Calculated properties

Crystal & Space group & Case & observed & Method & Remark & Result \\
\hline
Ca$_2$SiF$_8$ & C2/m & - & - & r2SCAN shifted to the HSE06 gap & - & refractive index at 589 nm for light polarized along b 1.42; n(589 nm) at 13° from c 1.44; refractive index for 589 nm light polarised at an angle of 32° to the a-axis 1.44 \\
intermetallic Mn$_3$RhAl$_4$ & P2/m & - & - & r2SCAN + SOC & - & Rh orbital magnetic moment (spin quantization axis along b) 0.003 Bohr magnetons \\
potassium silver selenide KAgSe & P4/nmm & (001) slab, K termination above Se & - & r2SCAN+rVV10 & - & surface energy per unit area 0.2 J m⁻² \\
calcium yttrium indium nitride CaY$_2$InN & P4/mmm & - & - & r²SCAN & - & principal EFG component V$_{zz}$ at the Ca site -5.77 ×10²¹ V/m²; (V$_{xx}$ − V$_{yy}$)/V$_{zz}$ at the Ca site 0.00; Ca quadrupolar coupling constant C$_Q$ (absolute value) 5.69 MHz; highest NQR transition frequency for Ca 1.22 MHz; principal EFG component V$_{zz}$ at the Y site -15.7 ×10²¹ V/m²; (V$_{xx}$ − V$_{yy}$)/V$_{zz}$ at the Y site 0.11 \\
rubidium scandium titanium sulfide Rb$_2$Sc$_2$TiS$_6$ & C2/m & - & - & r2SCAN+rVV10 & - & principal EFG component V$_{zz}$ at the Rb site -7.77 ×10²¹ V/m²; (V$_{xx}$ − V$_{yy}$)/V$_{zz}$ at the Rb site 0.10; Rb quadrupolar coupling constant C$_Q$ (absolute value) 25.1 MHz; highest NQR transition frequency for Rb 12.6 MHz; principal EFG component V$_{zz}$ at the Sc site 0.161 ×10²¹ V/m²; (V$_{xx}$ − V$_{yy}$)/V$_{zz}$ at the Sc site 0.55 \\
RbK₂TeF & P4/mmm, tetragonal & - & - & PBEsol & - & lowest zone-center optical phonon frequency (negative if imaginary) 58.74 cm-1 \\
thallium chromium fluoride Tl$_2$CrF$_5$ & P4/mmm & - & - & r2SCAN+U & - & valence-band hole effective mass within the ab plane 2.6 m_0; hole effective mass along c 3.8 m_0 \\
barium iron indium oxide Ba$_2$FeInO$_6$ & Fm-3m & - & - & r²SCAN & not the ground state; without LO-TO splitting & highest Γ-point phonon frequency 690 cm-1 \\
Ga$_3$BN$_3$P & P3m1 & (11-20) slab, 7.9 Å film & - & r²SCAN & - & conduction band minimum below the vacuum level 3.9 eV \\
orthorhombic SrSnO3 & Pnma & - & - & r²SCAN & - & bulk modulus B$_0$ 162 GPa \\
HfNI (hafnium nitride iodide) & R-3m & - & - & HSE06 & - & computed electronic band gap of a single layer 1.81 eV \\
KNaMg$_2$Si$_4$O$_{10}$F$_2$ & C2/m & - & - & HSE06+BSE & - & binding energy E$_b$ of the lowest-energy direct exciton 1.015 eV; energy of the lowest optically active exciton 6.250 eV; refractive index at λ = 589 nm from the Bethe–Salpeter equation 1.605 \\
NaLiCO$_3$ (lithium sodium carbonate) & P1 & - & - & r²SCAN & - & heat of formation -2.0 eV per atom \\
CdGaSbS & R3m & S$_{\mathrm{Sb}}$, in the growth that favours it most & - & r2SCAN+rVV10 with HSE06 band edges & - & formation energy ΔE$_f$ with the Fermi level at the center of the bandgap 0.71 eV \\
Ti4NbCo3 & Pmmm & - & - & r²SCAN & - & ρλ along the worst axis 13.9 ×10⁻¹⁶ Ω m²; current spin polarization 11 % \\
intermetallic ScAg$_2$Ga$_2$ & I4/mmm & - & - & PET-MAD-S 1.6 (machine-learned potential) & - & lowest zone-center optical phonon frequency (negative if imaginary) 81.58 cm-1 \\
TiW2C2 & Immm & - & - & RPA@r2SCAN & - & heat of formation -0.3 eV per atom \\
gadolinium cobalt carbide GdCoC$_2$ & Amm2 & - & - & r²SCAN & - & volume per atom 12 Å³/atom \\
zinc-blende cadmium telluride & F-43m & - & formation enthalpy = -24.3 kcal/mol (298 K) & HSE06 & - & heat of formation -0.6 eV per atom \\
olivine-type Mg$_2$GeS$_4$ & - & N$_{\mathrm{S}}$, site 4c at 0.41 0.25 0.28 & - & r2SCAN with HSE06 band edges & - & unpaired electron number in the q = +2 state 1; unpaired electron number in the q = +1 state 0.00; unpaired electron number in the q = 0 state 1; unpaired electron number in the q = -1 state 0.00 \\
HfZrSi4C6 & Cm & - & - & HSE06 & - & volume per atom 12 Å³/atom \\
(Sr$_{0.625}$Ca$_{0.375}$)$_2$SiO$_4$ & P2$_1$/c & chemically disordered alloy & - & r²SCAN & - & alloy mixing energy E$_{mix}$ 12.3 meV per atom; regular-solution interaction parameter 0.184 eV per shared site; ρ 4.11 g cm⁻³; volume expansion relative to Vegard's rule 0.4 % \\
magnesium aluminum silicide Mg$_2$AlSi$_2$ & Immm & - & - & PBEsol & without LO-TO splitting & highest Γ-point phonon frequency 435 cm-1 \\
ScGe$_2$ (scandium digermanide) & Cmcm & (010) slab & - & r²SCAN & - & surface energy per unit area 1.3 J m⁻² \\